{"compound": "AlNiS7Y3", "space_group": "P63, no. 173", "method": "r2SCAN and HSE06", "ε_s": 14.7}
{"compound": "CdS2Zn", "space_group": "Pna21, no. 33", "method": "r2SCAN", "ε_s": 8.8}
{"compound": "rhombohedral double perovskite Ba2BiO6Ta", "system": "under 5 GPa", "method": "PBEsol", "ε_s": 59.7}
{"compound": "BaO3PdSr", "space_group": "C2/m, no. 12", "method": "r2SCAN", "ε_s": 14.8}
{"compound": "CaTe2O5", "space_group": "P21/c", "experiment": "CaTe2O5 (phase not stated): static permittivity = 19.3 (ceramic, at 10 GHz)", "method": "r2SCAN", "ε_s": 12.6}
{"compound": "CdMg3S4", "space_group": "P-43m, no. 215", "method": "r2SCAN+rVV10", "ε_s": 6.7}
{"compound": "strontium zirconium oxide", "space_group": "Pnma, no. 62", "experiment": "static permittivity = 38 (ceramic, 293 K, at 1 MHz)", "method": "r2SCAN", "ε_s": 35.5}
{"compound": "indium sesquioxide", "space_group": "Pbcn, no. 60", "system": "[010] axis strained uniaxially by +0.75%", "method": "r2SCAN", "ε_s": 13.6}
{"compound": "strontia", "space_group": "P63/mmc, no. 194", "system": "P63/mmc starting geometry", "experiment": "SrO (Fm-3m): static permittivity = 13", "method": "r2SCAN+D3(BJ)", "ε_s": 9.2}
{"compound": "CuNa3O2", "space_group": "P42/mnm, no. 136", "method": "r2SCAN", "ε_s": 6.9}
{"compound": "Ag2B2Te3Se", "space_group": "C2", "method": "PBEsol", "remark": "doubtful", "ε_s": 12.7}
{"compound": "LiBF4", "space_group": "P3121", "method": "r2SCAN", "ε_s": 3.6}